Simulation summary

- bixbyite In2O3 (space group Ia-3), Mo on In's site next to a vacancy of In: HSE06 (remark: the host may rearrange around Mo_In–v_In(+3)) total magnetisation (charge state +3) 1 μB
- monoclinic Hf2 N4 Sc1 Ti1 (space group P2/m, no. 10): r²SCAN Ti NQCC (absolute value) 2.66 MHz, highest Ti NQR frequency 0.557 MHz
- CaMgPb (space group Pnma): r²SCAN Ca 3d contribution to N(E_F) in states per eV per Ca atom 0.051, Pb 6s contribution to N(E_F) in states per eV per Pb atom 0.002, Pb 6p contribution to N(E_F) in states per eV per Pb atom 0.023
- MgS (space group R3m), interstitial H, in the growth that favours it most: r2SCAN with HSE06 band edges E_form (E_F at midgap) 2.07 eV
- rhombohedral Cl8 Pb1 Rb3 Tl3 (space group R-3m, no. 166): r2SCAN shifted to the HSE06 gap + SOC ordinary index n_o at 589 nm (E ⊥ c) 1.86, RI at 589 nm (along c) 1.84
- monoclinic Cs1 Gd1 Mo2 O8 (space group P2/c, no. 13): r²SCAN VB1–VB2 splitting in the spin channel of the VBM 0.00 eV
- FeNi3Al4 (space group P4/mmm): r²SCAN stiffness matrix element C11 227 GPa, stiffness matrix element C12 126 GPa, stiffness matrix element C13 130 GPa, stiffness matrix element C33 186 GPa, stiffness matrix element C44 131 GPa, stiffness matrix element C66 125 GPa
- (21-30) alpha-Zr surface: r²SCAN surface energy per unit area 1.81 J m-2 [expt.: Zr (α (hcp), P63/mmc): mean surface energy 1.9 J/m²]
- orthorhombic Ba3 F10 Nb1 (space group Cmcm, no. 63): HSE06 ε_inf 2.43, optical index n 1.56, birefringence Δn 0.024, normal-incidence reflectivity from ε_∞ 0.048, electronic contribution to the polarizability 16.9 Å³ per formula unit
- rhombohedral N4 Th3 (space group R-3m, no. 166): r²SCAN rms atomic displacement of thorium per Cartesian direction at 298 K 0.068 Å, rms atomic displacement of nitrogen per Cartesian direction at 298 K 0.093 Å
- tetragonal B2 Hf2 Ru5 Sb1 (space group P4/mbm, no. 127): r²SCAN intraband plasma frequency 2.59 eV, RMS Fermi velocity 3.44 ×10⁵ m/s, λ × ρ_0 28.0 ×10⁻¹⁶ Ω m², ω_p,min 1.54 eV, largest intraband plasma frequency 3.93 eV, product of bulk resistivity and mean free path (ρ_0λ) along the optimal axis 13.3 ×10⁻¹⁶ Ω m²
- orthorhombic Cs2 S4 Ti1 Zn1 (space group Fddd, no. 70): HSEsol static k value 7.3
- Au2RuO5 (space group Pnnm): r²SCAN heat of formation -0.43 eV/atom
- crednerite (CuMnO2), XPS Cu 2p3/2 signal: HSE06 binding energy below the valence band edge 929.34 eV
- hexagonal Mn3Sn (space group P6_3/mmc, no. 194): r²SCAN electronic density of states N(E_F) with SO coupling 0.72 per eV per atom
- Cd4Te3Se (space group Pmm2): r2SCAN+rVV10 average self-force constant of Cd 79 N/m, average self-force constant of Te 108 N/m, average self-force constant of Se 107 N/m
- trigonal Cl6 Mn1 Rb1 Rh1 (space group P312, no. 149): r2SCAN+U+rVV10 Weiss constant θ 0.24 K
- cubic Ag1 At1 (space group F-43m, no. 216): r2SCAN+rVV10 electron effective mass m_n* (density of states) 0.098 m0, conduction band effective density of states N_c at 300 K 7.7e+17 cm⁻³, valence-band hole effective mass 0.73 m0, density of states effective mass of holes 1.9 m0, VB effective density of states at 300 K 6.6e+19 cm⁻³, splitting of the top two valence bands 0.00 eV
- Hf1 In1 Pt1 Rh1, film with its surfaces parallel to the (100) planes, about 8 Å thick, with Pb for the outermost In: mBEEF DOS within ~0.2 eV of E_F 0.674 states/eV per atom
- monoclinic Ge2 Na2 Se5 (space group P2_1/c, no. 14): MACE-MPA-0 (machine-learned potential) bulk modulus K 13 GPa
- orthorhombic Cu2 S2 Se1 Si1 (space group Imm2, no. 44): r²SCAN vibrational free energy F_vib at T = 50 K 40 meV atom⁻¹, vibrational free energy F_vib at T = 100 K 37 meV atom⁻¹, vibrational free energy F_vib at T = 200 K 20 meV atom⁻¹, vibrational free energy F_vib at T = 298 K -7 meV atom⁻¹, vibrational free energy F_vib at T = 600 K -129 meV atom⁻¹, vibrational free energy F_vib at T = 1000 K -350 meV atom⁻¹
- Sc4AlC2S (space group P-6m2): r²SCAN Sc 3d contribution to N(E_F) in states per eV per Sc atom 0.27, Al 3p contribution to N(E_F) in states per eV per Al atom 1.09, C 2p contribution to N(E_F) in states per eV per C atom 0.024, S 3p contribution to N(E_F) in states per eV per S atom 0.003
- Ru2NiAl (space group Fm-3m), +1% biaxial strain in the (001) plane: PET-OMat-S (machine-learned potential) V/N 13.1 Å³/atom
- 2H-MoTe2 (space group P6_3/mmc, no. 194), valence-band holes: r2SCAN + SOC (remark: The undoped crystal's own electrons and holes change the coefficient by 10 μV/K or more up to 10¹⁹ per cm³ at 900 K, and the second set's often at heavier doping and lower temperature too. Those values, of which some even have their sign reversed, hang on the gap, and on giving electrons and holes the same relaxation time. r2SCAN usually makes a gap too narrow. HSE06 gives these bands a gap of 1.15 eV) thermopower at 900 K for a doping level of 1e+19 cm⁻³ 476 μV K⁻¹, thermopower at 900 K for a doping level of 1e+20 cm⁻³ 350 μV K⁻¹, thermopower at 900 K for a doping level of 1e+21 cm⁻³ 170 μV K⁻¹
- monoclinic B4 N3 P1 (space group Cm, no. 8), -1.5% biaxial strain in the (001) plane: PBEsol V/N 7.1 Å³/atom
- MgLaCuAu (space group R3m): PBEsol (remark: without LO-TO splitting) highest Γ-point phonon frequency 269 1/cm
- monoclinic Cr1 O6 Y2 Zr1 (space group P2_1/c, no. 14): HSE06 calculated minimum direct energy gap 2.14 eV
- tetragonal Ga6 In1 Mg1 (space group P4/mmm, no. 123): r²SCAN stiffness matrix element C11 67.3 GPa, stiffness matrix element C12 48.7 GPa, stiffness matrix element C13 49.6 GPa, stiffness matrix element C33 69.4 GPa, stiffness matrix element C44 -0.2 GPa, stiffness matrix element C66 11.6 GPa
- cubic C1 Co3 In1 (space group Pm-3m, no. 221): WC DOS within ~0.4 eV of E_F 0.882 states/eV per atom
- rhombohedral Cu1 O1 S1 Sc1 (space group R-3m, no. 166): r²SCAN energy above the ground-state hull 50 meV atom⁻¹, cohesive energy E_c 5.55 eV/atom, density 4.78 g/cc
- SrMo2O2(P2O7)2 (space group P21/c), at 300 K: r2SCAN+U lattice thermal conductivity along the a axis 1.5 W/m·K, b-direction phonon thermal conductivity k_ph 1.5 W/m·K, LTC along the c-axis 1.6 W/m·K
- YbAl3(BO3)4 (space group R32), at 300 K: r²SCAN frequency at 50% cumulative lattice thermal conductivity for 100 nm grains 159 1/cm, frequency at 90% cumulative lattice thermal conductivity for 100 nm grains 349 1/cm